TiV2NbO8 (P2/m) by SevenNet-l3i5 (machine-learned potential) -> volume of the conventional unit cell (12 atoms) 133.1 Å³